{"compound": "C", "space_group": "Fd-3m", "system": "Al on C's site, in the growth that favours it most", "method": "r2SCAN with HSE06 band edges", "E_form (EF at midgap) [eV]": 6.79}
{"compound": "rutile TiO2", "space_group": "P42/mnm", "system": "Ga on Ti's site, in the growth that favours it most", "method": "r2SCAN with HSE06 band edges", "E_form (EF at midgap) [eV]": 0.39}
{"compound": "SrZn2As2", "space_group": "P-3m1", "system": "Zn on As's site, in the growth that favours it most", "method": "r2SCAN with HSE06 band edges", "E_form (EF at midgap) [eV]": 2.28}
{"compound": "AgCuCdSiTe₄", "space_group": "I4̄, no. 82", "system": "Cd-on-Ag antisite (Cd_Ag), under the most favorable growth conditions for the defect", "method": "r2SCAN+rVV10 with HSE06 band edges", "E_form (EF at midgap) [eV]": 0.55}
{"compound": "Hf₂TiS₆", "space_group": "C2/m, no. 12", "system": "Hf-on-Ti antisite (Hf_Ti), under the most favorable growth conditions for the defect", "method": "r2SCAN+rVV10 with HSE06 band edges", "remark": "Its formation energy is below zero at every Fermi level, so either the crystal takes up this defect in bulk, or a competing phase that would limit it isn't listed", "E_form (EF at midgap) [eV]": -0.14}
{"compound": "BaNdGaO4", "space_group": "P212121", "system": "Ba vacancy, in the growth that favours it most", "method": "r2SCAN with HSE06 band edges", "remark": "further charges may be stable", "E_form (EF at midgap) [eV]": 0.52}
{"compound": "ordered ZnGe₀.₅Si₀.₅N₂", "space_group": "I4̄, no. 82", "system": "O replacing N (O_N), host decomposition products as atomic reservoirs", "method": "r2SCAN with HSE06 band edges", "remark": "further charges may be stable", "E_form (EF at midgap) [eV]": 0.24}
{"compound": "CaB₄S₇", "space_group": "Pmn2₁, no. 31", "system": "Er replacing Ca (Er_Ca), under the most favorable growth conditions for the defect", "method": "r2SCAN with HSE06 band edges", "E_form (EF at midgap) [eV]": 1.33}
{"compound": "Na₃AsS₃ (sodium thioarsenite)", "space_group": "P2₁3, no. 198", "system": "As-on-S antisite (As_S), under the most favorable growth conditions for the defect", "method": "r2SCAN with HSE06 band edges", "E_form (EF at midgap) [eV]": 1.42}
{"compound": "CuScS₂", "space_group": "P3m1, no. 156", "system": "Sc vacancy (V_Sc), under the most favorable growth conditions for the defect", "method": "r2SCAN with HSE06 band edges", "remark": "further charges may be stable", "E_form (EF at midgap) [eV]": 0.73}
{"compound": "PdF4", "space_group": "Fdd2", "system": "F vacancy, site 16b at 0.11 0.09 0.78, in equilibrium with the phases into which the crystal would decompose", "method": "r2SCAN with HSE06 band edges", "E_form (EF at midgap) [eV]": 0.65}
{"compound": "Ba3Sc4O9", "space_group": "R-3m", "system": "Fe on Sc's site, site 6c at 0 0 0.28, in the growth that favours it most", "method": "r2SCAN with HSE06 band edges", "remark": "further charges may be stable", "E_form (EF at midgap) [eV]": 0.56}
{"compound": "ordered Mg₀.₇₅Hg₀.₂₅Se", "space_group": "P4̄3m, no. 215", "system": "Cr replacing Mg (Cr_Mg), under the most favorable growth conditions for the defect", "method": "r2SCAN+rVV10 with HSE06 band edges", "E_form (EF at midgap) [eV]": 1.30}
{"compound": "YScO₃ (yttrium scandate)", "space_group": "Ibca, no. 73", "system": "Zr replacing Y (Zr_Y), site 8e, (x, y, z) = (0, 0.25, 0.04), μ limit with the lowest defect E_form", "method": "r2SCAN with HSE06 band edges", "E_form (EF at midgap) [eV]": -1.63}
{"compound": "Cu₂SiSe₃", "space_group": "Cc, no. 9", "system": "interstitial Se (Seᵢ), under the most favorable growth conditions for the defect", "method": "r2SCAN with HSE06 band edges", "remark": "further charges may be stable", "E_form (EF at midgap) [eV]": 2.66}
{"compound": "ZrOTe", "space_group": "P4/nmm, no. 129", "system": "Zr vacancy (V_Zr), under the most favorable growth conditions for the defect", "method": "r2SCAN+rVV10 with HSE06 band edges", "E_form (EF at midgap) [eV]": 2.51}
{"compound": "RhSb2", "space_group": "P21/c", "system": "N on Sb's site, site 4e at 0.16 0.14 0.83, in the growth that favours it most", "method": "r2SCAN with HSE06 band edges", "E_form (EF at midgap) [eV]": 4.36}
{"compound": "Ag2Ga2TeS3", "space_group": "C2", "system": "Te on S's site, site 4c at 0.25 0.71 0.7, in the growth that favours it most", "method": "r2SCAN with HSE06 band edges", "E_form (EF at midgap) [eV]": 0.18}
{"compound": "KTbS₂", "space_group": "R3̄m, no. 166", "system": "Tm replacing Tb (Tm_Tb), under the most favorable growth conditions for the defect", "method": "r2SCAN+rVV10 with HSE06 band edges", "E_form (EF at midgap) [eV]": 0.05}
{"compound": "Mg₂SiO₄ (magnesium orthosilicate)", "space_group": "Fd3̄m, no. 227", "system": "Mg vacancy (V_Mg), under the most favorable growth conditions for the defect", "method": "r2SCAN with HSE06 band edges", "E_form (EF at midgap) [eV]": 1.03}
{"compound": "Cd2TeSe", "space_group": "P-4m2", "system": "Li on Cd's site, in the growth that favours it most", "method": "r2SCAN+rVV10 with HSE06 band edges", "E_form (EF at midgap) [eV]": 0.46}
{"compound": "SrAl₂GeO₆", "space_group": "C2/c, no. 15", "system": "La replacing Sr (La_Sr), under the most favorable growth conditions for the defect", "method": "r2SCAN with HSE06 band edges", "remark": "further charges may be stable", "E_form (EF at midgap) [eV]": -0.17}
{"compound": "Ca₂Ta₂O₇ (calcium pyrotantalate)", "space_group": "C2/m, no. 12", "system": "F replacing O (F_O), Wyckoff position 8j (0.23, 0.16, 0.21), chemical potential limit giving the lowest defect formation energy", "method": "r2SCAN with HSE06 band edges", "E_form (EF at midgap) [eV]": -0.12}
{"compound": "monazite-type bismuth phosphate", "system": "Pb replacing Bi (Pb_Bi), under the most favorable growth conditions for the defect", "method": "r2SCAN with HSE06 band edges", "remark": "further charges may be stable", "E_form (EF at midgap) [eV]": -0.16}
{"compound": "NaPO₃ (sodium metaphosphate)", "space_group": "P1̄, no. 2", "system": "Mg replacing Na (Mg_Na), 2i, frac. coords. 0.26 0.48 0.01, growth conditions minimizing the defect's E_form", "method": "r2SCAN with HSE06 band edges", "remark": "further charges may be stable", "E_form (EF at midgap) [eV]": 0.58}
{"compound": "moganite (silica)", "space_group": "C2/c, no. 15", "system": "F replacing O (F_O), Wyckoff position 8f (0.11, 0.16, 0.93), at the chemical potential limit most favorable to the defect", "method": "r2SCAN with HSE06 band edges", "remark": "further charges may be stable", "E_form (EF at midgap) [eV]": 1.04}
{"compound": "kesterite Cu₂ZnGeTe₄", "system": "Al replacing Zn (Al_Zn), under the most favorable growth conditions for the defect", "method": "r2SCAN+rVV10 with HSE06 band edges", "remark": "further charges may be stable", "E_form (EF at midgap) [eV]": 0.32}
{"compound": "Mg2HgZnS4", "space_group": "I-42m", "system": "Li on Hg's site, in the growth that favours it most", "method": "r2SCAN with HSE06 band edges", "remark": "further charges may be stable", "E_form (EF at midgap) [eV]": 0.35}
{"compound": "X2-LSO", "system": "H in an interstitial position (Hᵢ), under the most favorable growth conditions for the defect", "method": "r2SCAN with HSE06 band edges", "E_form (EF at midgap) [eV]": 1.16}
{"compound": "MgSn(BO₃)₂", "space_group": "R3̄, no. 148", "system": "Al replacing Mg (Al_Mg), under the most favorable growth conditions for the defect", "method": "r2SCAN with HSE06 band edges", "E_form (EF at midgap) [eV]": -0.03}
{"compound": "In₂AlAs₃", "space_group": "I4̄m2, no. 119", "system": "C replacing As (C_As), 4f position, fractional coordinates 0, 0.5, 0.57, optimal growth conditions for forming this defect", "method": "r2SCAN+rVV10 with HSE06 band edges", "E_form (EF at midgap) [eV]": 2.04}
{"compound": "Sr2Sb2O2Se3", "space_group": "C2/m", "system": "Nd on Sr's site, in the growth that favours it most", "method": "r2SCAN with HSE06 band edges", "remark": "By its imaginary polar vibration the perfect crystal would distort at 0 K, and these numbers are for the undistorted form", "E_form (EF at midgap) [eV]": 0.75}